First-principles data

Formula  Symmetry  Method  Result
niobium  Im-3m  PBEsol  cell volume V (2 atoms) 34.89 Å³
lithium fluoride  Fm-3m  r2SCAN+rVV10  unit cell volume (8 atoms) 62.75 Å³